First-principles data

Task: estimate the r²SCAN+rVV10 result for bilayer PtI₂ (remark: this method failed a lab check: normal stiffness).
Answer: normal stiffness 47.3 GPa/nm

Task: estimate the r²SCAN+rVV10 result for bilayer ScTe₃.
Answer: normal stiffness 55.9 GPa/nm, k_s 13.4 GPa/nm and interlayer gap d_gap (nucleus to nucleus) 3.739 angstrom

Q: What does r²SCAN+rVV10 give for bilayer ZnPSe3?
A: The normal stiffness is 47.5 GPa/nm, the k_s is 9.3 GPa/nm and the interlayer gap d_gap (nucleus to nucleus) is 2.625 angstrom.

Task: estimate the r²SCAN+rVV10 result for bilayer CaMgP2Se6.
Answer: normal stiffness 40.3 GPa/nm, k_s 12.3 GPa/nm and interlayer gap d_gap (nucleus to nucleus) 3.30 angstrom